DFT results

When Ag₂AlS₄Sn (I4̄) is calculated with r2SCAN meta-GGA, the Fermi-level density of states is 0.16 per eV per atom.
We ran r2SCAN meta-GGA on Sr2Ag5Ga5 (Pmmm) and found that its Fermi-level density of states is 0.35 per eV per atom.
When Tb2Co2Al (Immm) is calculated with r2SCAN meta-GGA, the Fermi-level density of states is 0.70 per eV per atom.
When Al₆Ga₁₂Pd (R3̄) is calculated with r2SCAN meta-GGA, the Fermi-level density of states is 0.33 per eV per atom.
We ran r2SCAN meta-GGA on AuBa₂Pt (P2₁/m) and found that its Fermi-level density of states is 0.55 per eV per atom.
When AgGa₃Pt₄Y₂ (P4̄m2) is calculated with r2SCAN meta-GGA, the Fermi-level density of states is 0.42 per eV per atom.
We ran r2SCAN meta-GGA on CuPt₄Sc₅ (P4/mmm) and found that its Fermi-level density of states is 0.53 per eV per atom.
We ran r2SCAN+rVV10 on Ba₂GeS₅Sc (Cmc2₁) and found that its Fermi-level density of states is 0.042 per eV per atom.
When AgBaBi₂Pt (P4/nmm) is calculated with r2SCAN+rVV10, the Fermi-level density of states is 0.27 per eV per atom.
When AuBiC₂Zr₄ (P6̄m2) is calculated with r2SCAN meta-GGA, the Fermi-level density of states is 0.63 per eV per atom.
We ran r2SCAN+U on I₈Pu₂RbSr (P2/m) and found that its Fermi-level density of states is 0.52 per eV per atom.
We ran r2SCAN meta-GGA on Cu₂MoPd₉ (P4/mmm) and found that its Fermi-level density of states is 0.93 per eV per atom.
When LuZn3 (Pnma) is calculated with r2SCAN meta-GGA, the Fermi-level density of states is 0.38 per eV per atom.
When Cu₃Zn₂ (C2/m) is calculated with r2SCAN meta-GGA, the Fermi-level density of states is 0.25 per eV per atom.
We ran r2SCAN meta-GGA on AgAlCu (C2/m) and found that its Fermi-level density of states is 0.24 per eV per atom.
When SrCo2Ga2 (I4/mmm) is calculated with r2SCAN meta-GGA, the Fermi-level density of states is 0.089 per eV per atom.
When LaAg2Au2 (I4/mmm) is calculated with r2SCAN meta-GGA, the Fermi-level density of states is 0.39 per eV per atom.
When In₂IrSc₈ (Immm) is calculated with r2SCAN meta-GGA, the Fermi-level density of states is 0.67 per eV per atom.
We ran r2SCAN meta-GGA on AuBiCu₄ (F4̄3m) and found that its Fermi-level density of states is 0.24 per eV per atom.
When La3Ir4Zn4 (Immm) is calculated with r2SCAN meta-GGA, the Fermi-level density of states is 0.38 per eV per atom.
We ran r2SCAN meta-GGA on LaAuZn2Al (Imm2) and found that its Fermi-level density of states is 0.52 per eV per atom.
We ran r2SCAN meta-GGA on Fe6Al2B (Fm-3m) and found that its Fermi-level density of states is 0.80 per eV per atom.
We ran r2SCAN meta-GGA on In₂Ir₃La₅ (I2₁3) and found that its Fermi-level density of states is 1.11 per eV per atom.
When Zr2TiNi2Pd2As4 (Pm) is calculated with r2SCAN meta-GGA, the Fermi-level density of states is 0.16 per eV per atom.
When Cu₄NiPd (P4/mmm) is calculated with r2SCAN meta-GGA, the Fermi-level density of states is 0.35 per eV per atom.
We ran r2SCAN+rVV10 on Ba5LaTe6 (C2/m) and found that its Fermi-level density of states is 0.27 per eV per atom.
When N₅Sc₄Zr (Immm) is calculated with r2SCAN meta-GGA, the Fermi-level density of states is 0.14 per eV per atom.
When N₆Sc₈Zr (R3̄) is calculated with r2SCAN meta-GGA, the Fermi-level density of states is 0.33 per eV per atom.
We ran r2SCAN meta-GGA on Au₂SrZn₅ (Immm) and found that its Fermi-level density of states is 0.38 per eV per atom.
We ran r2SCAN meta-GGA on Sr8Ag2Au (C2/m) and found that its Fermi-level density of states is 0.89 per eV per atom.
When CaCoPt₂Si₂ (Cmmm) is calculated with r2SCAN meta-GGA, the Fermi-level density of states is 0.35 per eV per atom.
When Ga₃RhScSn₂Y₂ (Amm2) is calculated with r2SCAN meta-GGA, the Fermi-level density of states is 0.37 per eV per atom.